Computed values

Crystal	Symmetry	Functional	Result
HfLuGe4	Pm, #6	GGA-PBEsol	cell volume V 109.5 Å³; number of atoms in the cell 6
CuY3Se6	P-1, #2	DFT-LDA	cell volume V (Z = 1) 232.6 Å³; volume per atom 23.26 Å³
Y2SeBr2	R-3m, #166	r2SCAN+rVV10	cell volume V (hexagonal axes, Z = 3) 411.9 Å³
ScLi2Br5	Cm, #8	r2SCAN+rVV10	cell volume V (16 atoms) 526.6 Å³; volume per atom 32.91 Å³
BiLi4K2Sb	Pmm2, #25	HSE	cell volume V (Z = 1) 226.3 Å³
Al8Fe4Y	I4/mmm, #139	r²SCAN	cell volume V (26 atoms) 379.9 Å³
InBr3	C2/m	r2SCAN+D3(BJ)	cell volume V 500.7 Å³; number of formula units Z 4
Zn4SSe2Te	Amm2, #38	BEEF-vdW	cell volume V (16 atoms) 394.5 Å³
BiSnPt2	Pmmn, #59	GGA-PBEsol	cell volume V 170.7 Å³; number of atoms in the cell 8; volume per atom 21.34 Å³
Y4CuZn2Ga	R-3m	r²SCAN	cell volume V (hexagonal axes, Z = 3) 533.7 Å³
Au5Ga2Al2	P-1	r²SCAN	cell volume V 158.0 Å³; number of atoms in the cell 9
Pd3RbAs2	Cmcm, #63	r2SCAN+rVV10	cell volume V (24 atoms) 517.7 Å³